formula	space group	case	method	remark	result
WMn3B4	Pmm2	-	DFT-r2SCAN	-	density 9.05 g/cm³; energy above competing phases 12 meV/atom; cohesive energy 5.74 eV/atom; states at Fermi level 0.29 per eV per atom
Ca2MgNAs	P4/mmm	-	DFT (LDA)	-	formation energy -1.3 eV per atom
HfIrPt	Cmcm	-	DFT-r2SCAN	-	electrons per atom (filled shells, Hf 5d) 3.0; band centre from the Fermi level (filled shells, Hf 5d) -3.38 eV; electrons per atom (filled shells, Ir 5d) 8.0; band centre from the Fermi level (filled shells, Ir 5d) -2.95 eV; electrons per atom (filled shells, Pt 5d) 8.9; band centre from the Fermi level (filled shells, Pt 5d) -3.83 eV
Ba2MnAs2	Ibam	-	r2SCAN+rVV10	-	rms displacement at 298 K (Ba, a) 0.118 Å; rms displacement at 298 K (Ba, b) 0.110 Å; rms displacement at 298 K (Ba, c) 0.107 Å; rms displacement at 298 K (Mn, a) 0.102 Å; rms displacement at 298 K (Mn, b) 0.109 Å; rms displacement at 298 K (Mn, c) 0.103 Å
La2Au4InGa3	P-4m2	-	DFT-r2SCAN	-	permittivity at 633 nm (ε1) -6.7; permittivity at 633 nm (ε2) 18
Sr2OBrCl	C2/m	-	r2SCAN+rVV10	-	field gradient Vzz (O) -1.38 ×10²¹ V/m²; field gradient's asymmetry (O) 0.48; quadrupole coupling size (O) 0.855 MHz; highest NQR line (O) 0.246 MHz; field gradient Vzz (Br) -4.79 ×10²¹ V/m²; field gradient's asymmetry (Br) 0.91
α-gallium(II) telluride	-	H interstitial defect	r2SCAN+rVV10 with HSE06 band edges	-	emission width at 300 K (hole capture at charge 0) 0.24 eV
Bi2MgSnO6	R3	-	r2SCAN shifted to the HSE06 gap + SOC	-	refractive index at 589 nm (across c) 2.40; refractive index at 589 nm (along c) 2.32
Ba2Pt4AuSn3	P-4m2	-	DFT-r2SCAN	-	electrons per atom (filled shells, Ba 5p) 6.0; band centre from the Fermi level (filled shells, Ba 5p) -13.38 eV; electrons per atom (filled shells, Pt 5d) 9.2; band centre from the Fermi level (filled shells, Pt 5d) -3.06 eV; electrons per atom (filled shells, Au 5d) 9.7; band centre from the Fermi level (filled shells, Au 5d) -4.11 eV
BaV3O8	C2/m	-	optB88-vdW	-	density of states within about 0.4 eV of the Fermi level 0.299 states/eV per atom; spin polarisation near the Fermi level 88.60 %; largest spin moment on one atom 0.828 μB
amorphous La0.5Ti0.5O1.5N0.17 on 4H-SiC	-	-	r2SCAN with hybrid band edges	a learned potential made the glass	hole barrier 1.73 eV
Mg3ZnPo4	P-43m	temperature: 300	r2SCAN+rVV10	-	lattice thermal conductivity in its best direction at 300 K by the Boltzmann equation in r2SCAN 5.14 W/(m K); mean lattice thermal conductivity with one isotope of each element at 300 K by the Boltzmann equation in r2SCAN 5.17 W/(m K); share of the heat-carrying phonons' scattering that is by four-phonon collisions in r2SCAN with dispersion forces at 300 K 23 %; free path beyond which half of the heat is carried at 300 K by the Boltzmann equation in r2SCAN 137.0 nm; lattice thermal conductivity along a at 300 K by the Boltzmann equation in r2SCAN 5.14 W/(m K); lattice thermal conductivity along b at 300 K by the Boltzmann equation in r2SCAN 5.14 W/(m K)